Simulation summary

When Na3B3O5(OH)2 (Pnma) is calculated with r²SCAN, the specific heat at constant volume at 298 K is 0.996 J/(g K).
When orthorhombic TiSe (Pnma) is calculated with PBEsol, the formation enthalpy is -1.21 eV/atom. As measured, TiSe (phase not stated) has a formation enthalpy of -222 kJ/mol, or -1.15 eV/atom (298.15 K, provisional value, uncertainty 42 kJ/mol, phase homogeneity range uncertain, calorimetry).
When trigonal Cs8Ag3 (P-3m1) is calculated with r²SCAN, the atomic volume is 89.5 Å3/atom.
When Hf2ZrGa2 (P4/mbm) is calculated with r²SCAN, the average partial charge on hafnium by Bader partitioning is 1.10 e, the average partial charge on zirconium by Bader partitioning is 0.93 e and the average partial charge on gallium by Bader partitioning is -1.56 e.
We ran r²SCAN on tetragonal ordered Hf0.5Ti0.5Au (P4mm) (-0.75% (001) biaxial strain) and found that its lowest zone-center optical phonon frequency (negative if imaginary) is 97.97 cm⁻¹.
We ran r²SCAN on hexagonal Ti5Ge3 (P6_3/mcm) and found that its average self-force constant of Ti is 165 N/m and its average self-force constant of Ge is 178 N/m.
When monoclinic Rb2KCoF6 (C2/m) is calculated with r2SCAN+U, the rubidium 4p occupation number per atom is 6.0, the normalized first moment of the occupied Rb 4p projected density of states about the VBM is -7.82 eV, the potassium 3p occupation number per atom is 6.0, the normalized first moment of the occupied K 3p projected density of states about the VBM is -9.99 eV, the cobalt 3d occupation number per atom is 6.6 and the normalized first moment of the occupied Co 3d projected density of states about the VBM is -4.16 eV.
We ran PET-OMat-S (machine-learned potential) on orthorhombic MnCo (Pmma) and found that its atomic volume is 10.4 Å3/atom.
When Pd14PtZn (Amm2) is calculated with r²SCAN, the calculated band gap is 0.00 eV.
We ran r²SCAN on Lu2Rh3Cd (P-3m1) and found that its density of states at the Fermi energy is 0.19 per eV per atom.
We ran r²SCAN on monoclinic Zr4N5 (C2/m) and found that its bare plasma frequency ω_pl is 2.73 eV, its r.m.s. Fermi speed is 4.08 ×10⁵ m/s, its product of resistivity and mean free path is 31.2 ×10⁻¹⁶ Ω m², its minimum plasma frequency is 1.74 eV, its max. plasma freq. is 3.63 eV and its resistivity × MFP along the best axis is 21.9 ×10⁻¹⁶ Ω m².
When rhombohedral YCu3Se3 (R-3) is calculated with r²SCAN, the bulk modulus B_0 is 67 GPa.
When triclinic C16H16ClN3O4 (P-1) is calculated with HSE06, the calculated smallest direct gap is 4.38 eV and the calculated E_g (with SOC) is 4.35 eV.
When tetragonal Sc4Zr5 (I4/mmm) is calculated with r²SCAN, the electric field gradient (EFG) V_zz at scandium nuclei is 0.27 ×10²¹ V/m², the EFG asymmetry parameter η at the Sc site is 0.50, the magnitude of the Sc quadrupole coupling constant is 1.43 MHz and the highest pure quadrupole resonance frequency of scandium is 0.298 MHz.
When triclinic C18H18GeSn (P-1) is calculated with r2SCAN+rVV10 shifted to the HSE06 gap, the RI at 589 nm (vibration direction 45° from b) is 1.79, the RI at 589 nm (vibration direction 25° from a) is 1.86 and the refractive index n for 589 nm light polarised in a different direction, also at 45° to [010] is 1.94.
When tetragonal Cs2Hg6S7 (P4_2nm) (at the r2SCAN+rVV10 geometry) is calculated with HSE06, the calculated band gap is 1.55 eV. In the lab, it shows a band gap of 1.63 eV (tetragonal).
When Zr5AuBi3 (P63/mcm) is calculated with r²SCAN, the real part ε_1 of the complex permittivity for 633 nm light is 1.5 and the imaginary dielectric function ε_2(633 nm) is 18.
We ran r2SCAN+rVV10 on rhombohedral LiCeTeSe (R3m) and found that its formation enthalpy is -1.70 eV/atom.
When trigonal Mn2CrTe6 (P-31m) is calculated with r2SCAN+rVV10, the electric field gradient (EFG) V_zz at manganese nuclei is 0.41 ×10²¹ V/m², the EFG asymmetry parameter η at the Mn site is 0.00, the magnitude of the Mn quadrupole coupling constant is 3.27 MHz, the highest pure quadrupole resonance frequency of manganese is 0.981 MHz, the electric field gradient (EFG) V_zz at chromium nuclei is 0.64 ×10²¹ V/m² and the EFG asymmetry parameter η at the Cr site is 0.00.
When rhombohedral RbPrIn2Br6 (R3) is calculated with r2SCAN+rVV10 shifted to the HSE06 gap (remark: 4f levels left out), the optical absorption edge at 1 μm⁻¹ (direct transitions only) is 4.03 eV, the calculated absorption onset relative to the band gap is 0.20 eV, the optical absorption edge at 10 μm⁻¹ (direct transitions only) is 4.03 eV, the direct-transition absorption coefficient α(589 nm) is 0.00 per μm and the ideal solar cell efficiency η (thickness L = 0.5 μm, direct absorption) is 0.0 %.
We ran r2SCAN + spin-orbit coupling on hexagonal BaPdO3 (P6_3mc) and found that its undoped Seebeck coefficient at 900 K is 161 uV/K.
When mobile holes (h⁺) in orthorhombic Ca3InP3 (Pnma) is calculated with r2SCAN + spin-orbit coupling, the Seebeck coefficient α for a doping density of 1e+18/cm³ at 600 K is 571 uV/K, the Seebeck coefficient α for a doping density of 1e+19/cm³ at 600 K is 375 uV/K, the Seebeck coefficient α for a doping density of 1e+20/cm³ at 600 K is 193 uV/K and the Seebeck coefficient α for a doping density of 1e+21/cm³ at 600 K is 64 uV/K.
When antimony-121 Mössbauer spectra of cubic Ba2RhSbO6 (Fm-3m) is calculated with r²SCAN, the isomer shift (IS) at the Sb site relative to InSb is 8.52 mm/s and the quadrupole coupling eQV_zz at the Sb site is 0.00 mm/s.
When the P4/nbm BaAl2Te4 (100)/I-42d CuInSe2 (101) interface is calculated with r2SCAN+rVV10, the work of separation is 0.237 J m⁻², the d_min (film–substrate) is 2.95 Å and the interface dipole Δ is -0.547 eV.
We ran r2SCAN+rVV10 on tetragonal CaLaSe2 (P4/mmm) and found that its minimum Ca–Se interatomic distance is 3.00 Å and its minimum La–Se interatomic distance is 3.00 Å.
We ran r2SCAN+rVV10 on monoclinic BaRhPtBi2 (P2_1/m) and found that its bismuth 6s occupation number per atom is 1.8, its mean energy of the filled bismuth 6s states measured from the Fermi level is -11.36 eV, its bismuth 6p occupation number per atom is 3.5 and its mean energy of the filled bismuth 6p states measured from the Fermi level is -3.38 eV.
When monoclinic CoAl2Si2 (C2/m) is calculated with r²SCAN, the vibrational Helmholtz energy A_vib at 50 K is 49 meV/atom, the vibrational Helmholtz energy A_vib at 100 K is 48 meV/atom, the vibrational Helmholtz energy A_vib at 200 K is 39 meV/atom, the vibrational Helmholtz energy A_vib at 298 K is 20 meV/atom, the vibrational Helmholtz energy A_vib at 600 K is -77 meV/atom and the vibrational Helmholtz energy A_vib at 1000 K is -264 meV/atom.
When Hf3Mo2Au (P4/mmm) is calculated with r²SCAN (remark: metallic, and in good metals electrons carry most of the heat), the ratio of bulk to shear moduli (K/G) is 3.25, the longitudinal sound velocity is 4.07 km/s, the v_t is 1.90 km/s, the average acoustic velocity is 2.14 km/s, the Θ_D is 241 K and the minimal lattice thermal conductivity (k_min) is 0.63 W m⁻¹ K⁻¹.
When hexagonal Zn4GaAlO7 (P6_3/mmc) is calculated with r²SCAN, the atomic volume is 10.9 Å3/atom.
We ran MGGAC on HfSn3S3Se5 (P3m1) and found that its hole effective mass m_h* harmonically averaged over directions is 0.641 m_0.
When orthorhombic Tl3Al2(PO4)3 (Pnma) is calculated with r2SCAN shifted to the HSE06 gap, the n_∞ is 1.83, the high-frequency dielectric constant ε_∞ is 3.35, the optical constant n at 589 nm is 1.87, the Δn(λ → ∞) is 0.047, the birefringence Δn at 589 nm is 0.059 and the Abbe value is 31.
When a-Zr–Si (68 at.% Zr and 32 at.% Si) is calculated with r²SCAN (remark: a learned potential made the glass), the phonon heat capacity C_v(100 K) in the harmonic approximation is 0.203 J/(g K), the phonon heat capacity C_v(150 K) in the harmonic approximation is 0.264 J/(g K), the phonon heat capacity C_v(200 K) in the harmonic approximation is 0.295 J/(g K), the phonon heat capacity C_v(250 K) in the harmonic approximation is 0.313 J/(g K), the phonon heat capacity C_v(300 K) in the harmonic approximation is 0.324 J/(g K) and the phonon heat capacity C_v(400 K) in the harmonic approximation is 0.335 J/(g K).